Calculated properties

ErTiGe, (001) film, about 8 Å thick, with Gd for the outermost Er by PBEsol+DMFT => Sommerfeld coefficient 8.883 mJ/(mol K²)
cubic Ta3V3C (Fd-3m) by PBEsol, quasi-harmonic to first order, at constant pressure, with the electrons' part, if any => molar heat capacity C_p at 300 K using the PBEsol functional 156.1 J/(mol K)
tetragonal Y2MnPt3Si4 (P-4m2) by r2SCAN => E_hull 0.0 meV atom⁻¹, cohesive energy of the solid 5.79 eV atom⁻¹, density of states at the Fermi energy 0.26 per eV per atom, band-structure Sommerfeld coefficient γ_band 6.1 mJ/(mol K²), crystallographic density D_x 9.05 g/cc, E_form (SOC) -1.071 eV atom⁻¹
RhPt6In (C2/m) by r2SCAN => E_hull 49 meV atom⁻¹, cohesive energy of the solid 5.42 eV atom⁻¹, density of states at the Fermi energy 1.05 per eV per atom, band-structure Sommerfeld coefficient γ_band 19.84 mJ/(mol K²), crystallographic density D_x 18.45 g/cc, E_form (SOC) -0.169 eV atom⁻¹
rhombohedral Cr4SbSe8 (R-3m) by r2SCAN => E_hull 72 meV atom⁻¹, cohesive energy of the solid 3.46 eV atom⁻¹, density of states at the Fermi energy 0.40 per eV per atom, band-structure Sommerfeld coefficient γ_band 12.3 mJ/(mol K²), crystallographic density D_x 5.29 g/cc, E_form (SOC) -0.632 eV atom⁻¹
tetragonal Zr9Pd11 (I4/m) by r2SCAN => E_hull 59 meV atom⁻¹, cohesive energy of the solid 5.48 eV atom⁻¹, density of states at the Fermi energy 0.70 per eV per atom, band-structure Sommerfeld coefficient γ_band 33.0 mJ/(mol K²), crystallographic density D_x 8.98 g/cc
K2IBr (R-3m) by r2SCAN+rVV10 => vibrational entropy at 50 K 41.6 J/(mol K), vibrational entropy at 100 K 93.6 J/(mol K), vibrational entropy at 200 K 157.2 J/(mol K), vibrational entropy at 298 K 196.0 J/(mol K), vibrational entropy at 600 K 265.2 J/(mol K), vibrational entropy at 1000 K 316.0 J/(mol K)
orthorhombic CoIr3 (Pmmm) by r2SCAN => E_hull 26 meV atom⁻¹, cohesive energy of the solid 6.50 eV atom⁻¹, density of states at the Fermi energy 0.82 per eV per atom, band-structure Sommerfeld coefficient γ_band 7.76 mJ/(mol K²), crystallographic density D_x 19.56 g/cc, E_form (SOC) 0.019 eV atom⁻¹
monoclinic Ni2S (C2/c) by r2SCAN => E_hull 98 meV atom⁻¹, cohesive energy of the solid 4.35 eV atom⁻¹, density of states at the Fermi energy 0.60 per eV per atom, band-structure Sommerfeld coefficient γ_band 4.23 mJ/(mol K²), crystallographic density D_x 6.41 g/cc
orthorhombic HfRhGa (Pnma) by PBEsol+DMFT => Sommerfeld coefficient 3.132 mJ/(mol K²)
hexagonal Nb2SiC (P63/mmc) by PBEsol+DMFT => Sommerfeld coefficient 3.236 mJ/(mol K²)
tetragonal Sc2NiAu3 (P4mm) by r2SCAN => E_hull 75 meV atom⁻¹, cohesive energy of the solid 4.53 eV atom⁻¹, density of states at the Fermi energy 0.48 per eV per atom, band-structure Sommerfeld coefficient γ_band 6.78 mJ/(mol K²), crystallographic density D_x 11.86 g/cc, E_form (SOC) -0.720 eV atom⁻¹
Sr3CaFe4O12 (Amm2) by r2SCAN+U => E_hull 12 meV atom⁻¹, density of states at the Fermi energy 0.12 per eV per atom, band-structure Sommerfeld coefficient γ_band 5.6 mJ/(mol K²), crystallographic density D_x 5.30 g/cc
PdAl2 with Sb on 7 of 14 Al sites by r2SCAN (remark: it fails the test of stability) => reaction volume change ΔV/V_0 (elements → compound) -3.79 %, heat of formation (ΔH_form) -0.449 eV/atom, reaction energy for formation from competing phases 0.18 eV/atom
rhombohedral AuSb3 (R-3m) by r2SCAN+rVV10 => E_hull 43 meV atom⁻¹, cohesive energy of the solid 3.05 eV atom⁻¹, density of states at the Fermi energy 0.45 per eV per atom, band-structure Sommerfeld coefficient γ_band 4.28 mJ/(mol K²), crystallographic density D_x 9.15 g/cc, E_form (SOC) 0.000 eV atom⁻¹
monoclinic Y2UPuP4 (P2/m) by r2SCAN => E_hull 1 meV atom⁻¹, cohesive energy of the solid 5.47 eV atom⁻¹, density of states at the Fermi energy 0.55 per eV per atom, band-structure Sommerfeld coefficient γ_band 10.40 mJ/(mol K²), crystallographic density D_x 7.01 g/cc, E_form (SOC) -1.666 eV atom⁻¹
monoclinic Zr2NiGeSi (C2/m) by r2SCAN => E_hull 0.0 meV atom⁻¹, cohesive energy of the solid 5.83 eV atom⁻¹, density of states at the Fermi energy 0.64 per eV per atom, band-structure Sommerfeld coefficient γ_band 7.55 mJ/(mol K²), crystallographic density D_x 6.93 g/cc
hexagonal SrPt3Zn2 (P6/mmm) by r2SCAN => E_hull 0.0 meV atom⁻¹, cohesive energy of the solid 4.46 eV atom⁻¹, density of states at the Fermi energy 0.33 per eV per atom, band-structure Sommerfeld coefficient γ_band 4.74 mJ/(mol K²), crystallographic density D_x 12.27 g/cc, E_form (SOC) -0.799 eV atom⁻¹
trigonal Ac3Al4Si6 (P-3m1) by r2SCAN => E_hull 1 meV atom⁻¹, cohesive energy of the solid 4.53 eV atom⁻¹, density of states at the Fermi energy 0.32 per eV per atom, band-structure Sommerfeld coefficient γ_band 9.9 mJ/(mol K²), crystallographic density D_x 5.28 g/cc, E_form (SOC) -0.456 eV atom⁻¹
monoclinic ZrTa2Se6 (C2/m) by r2SCAN+rVV10 => E_hull 41 meV atom⁻¹, cohesive energy of the solid 5.43 eV atom⁻¹, density of states at the Fermi energy 0.47 per eV per atom, band-structure Sommerfeld coefficient γ_band 9.99 mJ/(mol K²), crystallographic density D_x 7.39 g/cc, E_form (SOC) -1.106 eV atom⁻¹
tetragonal HfTiCu (P4/mmm) by r2SCAN => E_hull 24 meV atom⁻¹, cohesive energy of the solid 5.09 eV atom⁻¹, density of states at the Fermi energy 0.49 per eV per atom, band-structure Sommerfeld coefficient γ_band 3.48 mJ/(mol K²), crystallographic density D_x 9.51 g/cc, E_form (SOC) -0.115 eV atom⁻¹
Ta22Si5.3Ge2.4O70.3 glass by r2SCAN+rVV10 (remark: a learned potential made the glass) => vibrational entropy S_vib at 300 K 2.31 k_B per atom, zero-point energy per atom 77.8 meV atom⁻¹
Cu3Au-type TiZn3 by PET-OMAD-S (machine-learned potential) => min. optical phonon freq. at Γ (imag. as negative) 137.7 cm^-1, orientation-averaged linear thermal expansion coefficient α_L(300 K) 18.53 ×10⁻⁶ K⁻¹, Grüneisen parameter at 300 K 1.871, C_p(300 K) 97.68 J/(mol K), standard entropy at 298.15 K 136.04 J/(mol K)
orthorhombic Rh5GeSi2 (Pbam) by r2SCAN => E_hull 60 meV atom⁻¹, cohesive energy of the solid 5.70 eV atom⁻¹, density of states at the Fermi energy 0.53 per eV per atom, band-structure Sommerfeld coefficient γ_band 10.00 mJ/(mol K²), crystallographic density D_x 9.80 g/cc
trigonal Cd2TeSe (P3m1) by r2SCAN+rVV10 => constant-volume heat capacity at 50 K 49.2 J/(mol K), constant-volume heat capacity at 100 K 78.8 J/(mol K), constant-volume heat capacity at 200 K 93.6 J/(mol K), constant-volume heat capacity at 298 K 96.8 J/(mol K), constant-volume heat capacity at 600 K 99.2 J/(mol K), constant-volume heat capacity at 1000 K 99.6 J/(mol K)
tetragonal PrRhSi (P4/nmm) by PBEsol+DMFT => Sommerfeld coefficient 5.544 mJ/(mol K²)
cubic MgHg3Te4 (P-43m) by PBEsol => Grüneisen parameter at 300 K 0.415, C_p(300 K) 194.32 J/(mol K), standard entropy at 298.15 K 398.24 J/(mol K)
orthorhombic Zr2Ni2Sn (Cmmm) by PBEsol+DMFT => Sommerfeld coefficient 7.700 mJ/(mol K²)
hexagonal Ti2Pt2GaAl (P-6m2) by r2SCAN => E_hull 13 meV atom⁻¹, cohesive energy of the solid 5.47 eV atom⁻¹, density of states at the Fermi energy 0.41 per eV per atom, band-structure Sommerfeld coefficient γ_band 5.82 mJ/(mol K²), crystallographic density D_x 10.54 g/cc, E_form (SOC) -0.931 eV atom⁻¹
Si32.1Al4.9Zr3.7O20.2N39.2 glass by r2SCAN+rVV10 (remark: a learned potential made the glass) => vibrational entropy S_vib at 300 K 1.41 k_B per atom, zero-point energy per atom 104 meV atom⁻¹
CaFeAgP (P4/nmm) by r2SCAN => E_hull 102 meV atom⁻¹, cohesive energy of the solid 3.81 eV atom⁻¹, density of states at the Fermi energy 0.41 per eV per atom, band-structure Sommerfeld coefficient γ_band 3.88 mJ/(mol K²), crystallographic density D_x 5.12 g/cc
tetragonal ScNiAlN (P4/nmm) by PBEsol+DMFT => Sommerfeld coefficient 3.676 mJ/(mol K²)